DFT results

[PET-OMat-S+D3(BJ) (machine-learned potential)] InGaAsBi (R3m): cell volume V (hexagonal axes) = 363.5 Å³, number of formula units Z = 3, volume per atom = 30.29 Å³
[MACE-MPA-0 (machine-learned potential)] AgIn (P3m1): cell volume V = 173.0 Å³, number of atoms in the cell = 8, volume per atom = 21.63 Å³
[EAM (force field)] CuTi3 (Pm-3n): cell volume V = 131.7 Å³, number of atoms in the cell = 8
[LDA] Heusler SnCuRh2: cell volume V = 225.4 Å³, number of atoms in the cell = 16
[PBEsol] Zr4SnPN2 (P-6m2): cell volume V = 126.9 Å³, number of formula units Z = 1, volume per atom = 15.87 Å³
[r2SCAN+rVV10] BeAg2GeTe4 (I-4): cell volume V = 451.4 Å³, number of atoms in the cell = 16, volume per atom = 28.21 Å³
[OFR2] InGaPSb (R3m): cell volume V (hexagonal axes) = 646.8 Å³, number of atoms in the cell = 24
[AM05] MoN (P6_3/mmc): cell volume V (Z = 4) = 78.11 Å³